Computed values

crystal & symmetry & method & remark & result \\
\hline
CdGa$_4$Sb$_4$Se & No. 160 & DFT-r2SCAN & - & cell volume V (hexagonal axes) 866.5 Å³; number of formula units Z 3; volume per atom 28.88 Å³ \\
V$_5$Cu & No. 65 & DFT-PBEsol & - & cell volume V (Z = 2) 152.1 Å³; volume per atom 12.68 Å³ \\
Hf2Bi & I4/mmm & r2SCAN+D4 & - & cell volume V (12 atoms) 280.6 Å³; volume per atom 23.38 Å³ \\
Na$_2$MgI$_4$ & No. 65 & DFT-HSE06 & - & cell volume V (Z = 2) 518.8 Å³ \\
Cu$_2$ZnSnS$_4$ & No. 42 & DFT-r2SCAN & - & cell volume V (32 atoms) 633.8 Å³ \\
Si$_3$BP$_5$ & No. 81 & r2SCAN+rVV10 & - & cell volume V 1223 Å³; number of formula units Z 8 \\
YPtGa & No. 189 & SevenNet-l3i5 (machine-learned potential) & - & cell volume V (Z = 3) 180.0 Å³ \\
CsAgO & No. 139 & DFT-r2SCAN & - & cell volume V 651.6 Å³; number of formula units Z 8 \\
Sr3Pd8Au & R-3m & DFT-r2SCAN & - & cell volume V (hexagonal axes, 36 atoms) 706.3 Å³ \\
HgSb4S8 & C2/c & revPBE & it relaxed far from the starting structure & cell volume V (Z = 8) 3867 Å³; volume per atom 37.18 Å³ \\
Sr$_2$PbTiO$_6$ & No. 38 & SevenNet-l3i5 (machine-learned potential) & - & cell volume V (Z = 2) 287.8 Å³ \\
MgAsSe$_2$Br & No. 12 & DFT-PBEsol & - & cell volume V (Z = 4) 483.7 Å³ \\
In$_5$GaP$_6$ & No. 115 & DFT-PBEsol & - & cell volume V 292.9 Å³; number of atoms in the cell 12 \\
ordered Ba$_{0.5}$Sr$_{1.5}$Cu$_2$O$_3$ & No. 1 & DFT-PBEsol & - & cell volume V (14 atoms) 259.9 Å³ \\
Na2BeTiS4 & I-4 & DFT-r2SCAN & - & cell volume V (16 atoms) 353.6 Å³ \\
MnNiSe$_2$O$_8$ & No. 164 & DFT-PBEsol & not the ground state & cell volume V 151.3 Å³; number of atoms in the cell 12 \\
RbBi & No. 19 & HSE06+D3 & - & cell volume V 657.8 Å³; number of formula units Z 8 \\
K3Sr5ThF17 (potassium strontium thorium fluoride) & Pm & DFT-r2SCAN & - & cell volume V 415.0 Å³; number of atoms in the cell 26; volume per atom 15.96 Å³ \\
Sr$_4$PbTe$_5$ & No. 87 & rev-vdW-DF2 & - & cell volume V (Z = 2) 737.1 Å³ \\
Ti3SbO2 & P-3m1 & DFT-HSE06 & - & cell volume V (6 atoms) 75.82 Å³; volume per atom 12.64 Å³ \\
WCrAl10 & P312 & DFT-r2SCAN & - & cell volume V (12 atoms) 177.0 Å³ \\
In$_2$Te$_2$S & No. 44 & DFT-r2SCAN & - & cell volume V (10 atoms) 340.6 Å³ \\
LiZr$_3$PO$_5$ & No. 156 & DFT-HSE06 & - & cell volume V (Z = 1) 127.2 Å³ \\
Rb$_4$BeAsP & No. 1 & DFT-PBEsol & - & cell volume V (21 atoms) 757.9 Å³ \\